Computed values

Q: What does r²SCAN give for Cs2Pd3Ir6Te12 (P-31m)?
A: The unit cell volume is 625.8 Å³ and the number of formula units Z is 1.

Task: estimate the PBE+D3(BJ) result for ordered Cs0.5K0.5F (P4/mmm).
Answer: unit cell volume (4 atoms) 97.62 Å³

Task: estimate the r²SCAN result for PbSnO2 (R3m).
Answer: unit cell volume (hexagonal axes, Z = 3) 218.8 Å³ and volume per atom 18.24 Å³

Q: What does GGA-PBEsol give for PbLa2O4 (Fd-3m)?
A: The unit cell volume is 1081 Å³ and the number of atoms in the cell is 56.

Q: What does r2SCAN+rVV10 give for ordered Sc0.5Al0.5N (P-4m2)?
A: The unit cell volume (4 atoms) is 49.38 Å³.

Q: What does r2SCAN+D3(BJ) give for MgTiZn (P4/nmm)?
A: The unit cell volume (6 atoms) is 102.2 Å³.

Task: estimate the PET-OMat-S (machine-learned potential) result for V2Ti3Si4 (P21/c).
Answer: unit cell volume 260.8 Å³, number of atoms in the cell 18 and volume per atom 14.49 Å³

Q: What does r2SCANh give for K4CuCl5 (C2/m)?
A: The unit cell volume (Z = 8) is 2473 Å³ and the volume per atom is 30.91 Å³.

Q: What does rigid-ion Morse (force field) give for NiAs-type BaO?
A: The unit cell volume (Z = 2) is 83.54 Å³ and the volume per atom is 20.89 Å³.

Q: What does r²SCAN give for Hf4Te3Se5 (Pm)?
A: The unit cell volume is 350.0 Å³ and the number of formula units Z is 1.

Q: What does PET-OMAD-S (machine-learned potential) give for D022 TaAl3?
A: The unit cell volume is 124.6 Å³, the number of atoms in the cell is 8 and the volume per atom is 15.58 Å³.

Task: estimate the EAM (force field) result for Pd4NiAu (P4/mmm).
Answer: unit cell volume 87.63 Å³, number of atoms in the cell 6 and volume per atom 14.60 Å³

Task: estimate the SCAN result for Nb2CoAl8 (P4/mmm).
Answer: unit cell volume (11 atoms) 168.1 Å³

Task: estimate the r2SCAN+rVV10 result for Cs3Au3As2 (R-3m).
Answer: unit cell volume (hexagonal axes) 775.4 Å³ and number of atoms in the cell 24

Q: What does rigid-ion Morse (force field) give for SnGe2O6 (C222)?
A: The unit cell volume (18 atoms) is 345.7 Å³.

Task: estimate the MACE-MPA-0+D3(BJ) (machine-learned potential) result for Na2Sb2Te3Se (Pm).
Answer: unit cell volume (8 atoms) 230.9 Å³

Task: estimate the PET-OMAD-S (machine-learned potential) result for CuTaTe3 (Amm2).
Answer: unit cell volume (10 atoms) 240.1 Å³

Q: What does r²SCAN give for chalcopyrite CdSiAs2 (I-42d)?
A: The unit cell volume (16 atoms) is 383.5 Å³ and the volume per atom is 23.97 Å³.

Q: What does rev-vdW-DF2 give for KAs4N3O6 (P6/mmm)?
A: The unit cell volume is 227.8 Å³ and the number of atoms in the cell is 14.

Task: estimate the r²SCAN result for BaLa5Ga3 (P-1).
Answer: unit cell volume (Z = 8) 2442 Å³

Q: What does r2SCAN+rVV10 give for NiSi2Se5F (P1)?
A: The unit cell volume is 1712 Å³, the number of formula units Z is 8 and the volume per atom is 23.78 Å³.

Q: What does GGA-PBE give for Li2Ni3P (P-3m1)?
A: The unit cell volume is 62.58 Å³ and the number of atoms in the cell is 6.

Task: estimate the r²SCAN result for Ca2SnS4 (Cmmm).
Answer: unit cell volume 354.1 Å³, number of formula units Z 2 and volume per atom 25.29 Å³

Q: What does GGA-PBEsol give for CuIn2AsS2 (I-4m2)?
A: The unit cell volume is 277.3 Å³ and the number of formula units Z is 2.